DFT results

ZnCuIrBa (R3m); HSE06 hybrid DFT; unit cell volume (hexagonal axes, 12 atoms) 275.9 Å³; volume per atom 22.99 Å³
TiTaAgAl (Pmmm); r2SCAN meta-GGA; conventional cell volume 66.40 Å³; number of atoms in the cell 4
paratellurite (TeO$_{2}$); revPBE+D3; unit cell volume 176.6 Å³; number of atoms in the cell 12; volume per atom 14.72 Å³
TeS2 (C2); rev-vdW-DF2 (remark: doubtful: it relaxed to a cell whose proportions differ from the given one's by over 8%); unit cell volume (6 atoms) 154.4 Å³; volume per atom 25.74 Å³